Simulation summary

## Br2NP (Cmc2_1, #36)
rev-vdW-DF2 results
mh* (harmonic average over directions): 1.745 mₑ

## rocksalt baria (Fm-3m, #225), under +4.5% shear between [001] and [110]
r²SCAN results
remark: doubtful
mh* (harmonic average over directions): 1.013 mₑ

## Ba2OS3Ti (Immm, #71)
MS-PBEl results
mh* (harmonic average over directions): 0.664 mₑ

## Cd2Pb3S3Se2 (Imm2, #44)
vdW-DF-cx results
mh* (harmonic average over directions): 1.684 mₑ

## Ga4SSe3Te2 (Cm, #8)
GGA-PBEsol results
mh* (harmonic average over directions): 0.393 mₑ
highest zone-center phonon frequency of the computed cell: 338.9 1/cm
E_mix (ref. Ga2Se2Te and Ga2S2Te, both I41md): 0.089 meV atom⁻¹

## BO2SeY (Cmc2_1, #36), uniaxial [010] strain of +2.4%
AM05 results
remark: doubtful
mh* (harmonic average over directions): 0.687 mₑ

## Mg4S5Zn (R3m, #160), uniaxial [11-20] strain of +1.5%
AK13 results
mh* (harmonic average over directions): 0.891 mₑ

## CsO4Rb2Tc (I-4, #82)
LDA results
remark: doubtful
mh* (harmonic average over directions): 4.708 mₑ